We ran SevenNet-0 (machine-learned potential) on Ta₂AsP [Cm, monoclinic] and found that its cell volume is 269.7 Å³ and its number of formula units Z is 4.

We ran SCAN on Ca₆SnSiN₂ [Fm-3m, cubic] and found that its cell volume (40 atoms) is 902.8 Å³.

We ran MACE-MPA-0 (machine-learned potential) on SnGeSiO₆ [P2, monoclinic] and found that its cell volume (Z = 1) is 158.4 Å³.

We ran PET-OMat-S (machine-learned potential) on VTaO4 [I41md] and found that its cell volume (24 atoms) is 276.8 Å³ and its volume per atom is 11.54 Å³.

When CaPbTe₂ [P4/mmm, tetragonal] is calculated with DFT (r2SCAN), the cell volume is 135.4 Å³ and the number of formula units Z is 1.

We ran DFT (r2SCAN) on Zr₄N₅ [C2/m, monoclinic] and found that its cell volume (Z = 2) is 237.8 Å³ and its volume per atom is 13.21 Å³.

We ran PET-MAD-S 1.6 (machine-learned potential) on Ti₂Ga₃ [P4/m, tetragonal] and found that its cell volume (10 atoms) is 155.4 Å³.

When CoPt₂Cu [P2/m, monoclinic] is calculated with EAM (force field), the cell volume (Z = 1) is 51.45 Å³.

We ran PBE+D3 on tetragonal BaO2 [I4/mmm] and found that its cell volume is 101.5 Å³ and its number of formula units Z is 2.

When Pb3(BO3)2 [C2/m] is calculated with r2SCAN+rVV10, the cell volume (22 atoms) is 325.4 Å³.

When GaS [Pnnm] is calculated with DFT-LDA, the cell volume is 152.6 Å³ and the number of atoms in the cell is 8.

We ran hybrid DFT (HSE06) on GaAl₂B₂N₅ [Imm2, orthorhombic] and found that its cell volume is 171.2 Å³ and its number of atoms in the cell is 20.

When Mg₂Sc₂Au₄B [I4/mmm, tetragonal] is calculated with r2SCAN+SOC, the cell volume (Z = 2) is 316.6 Å³ and the volume per atom is 17.59 Å³.

When In₄N₃P [Pm, monoclinic] is calculated with GFN1-xTB (tight binding), the cell volume is 156.9 Å³, the number of formula units Z is 1 and the volume per atom is 19.61 Å³.

When Sr₂ZrTiO₆ [P4/mmm, tetragonal] is calculated with rigid-ion Morse (force field), the cell volume is 133.2 Å³ and the number of atoms in the cell is 10.

When Ba₂HfO₄ [I4/mmm, tetragonal] is calculated with vdW-DF3-opt2, the cell volume (Z = 2) is 234.1 Å³.

When GeSi₄C₅ [I-4m2, tetragonal] is calculated with GFN1-xTB (tight binding), the cell volume (20 atoms) is 229.2 Å³ and the volume per atom is 11.46 Å³.

We ran DFT (r2SCAN) on NaCaLuF₆ [P3, trigonal] and found that its cell volume is 106.6 Å³ and its number of formula units Z is 1.

We ran r2SCAN+rVV10 on MnAlSb₂O₆ [P-1, triclinic] and found that its cell volume (Z = 2) is 286.4 Å³ and its volume per atom is 14.32 Å³.

We ran DFT-LDA on CuCo₂AlO₄ [C2/m, monoclinic] and found that its cell volume (Z = 2) is 153.7 Å³.

When V₂InN [P6₃/mmc, hexagonal] is calculated with r2SCAN+rVV10, the cell volume (8 atoms) is 103.3 Å³ and the volume per atom is 12.92 Å³.

When BaSiO₂Cl₂ [P6₃/mmc, hexagonal] is calculated with r2SCAN+rVV10, the cell volume (48 atoms) is 1104 Å³ and the volume per atom is 23.01 Å³.

When CdMnSeTe [R3m, rhombohedral] is calculated with DFT-LDA (remark: not the ground state), the cell volume (hexagonal axes) is 338.8 Å³ and the number of atoms in the cell is 12.

When Li₄Ga [R-3m, rhombohedral] is calculated with DFT (r2SCAN), the cell volume (hexagonal axes, Z = 3) is 247.0 Å³.